Simulation summary

* Zr2Pt9Au [P4/mmm]: DFT (r2SCAN) modulus of rigidity 80.9 GPa, Young's modulus (Y) 217 GPa, Poisson ratio 0.34, density ρ 18.3 g cm⁻³, bulk modulus −V(∂P/∂V) 233 GPa, universal anisotropy index A^U 0.36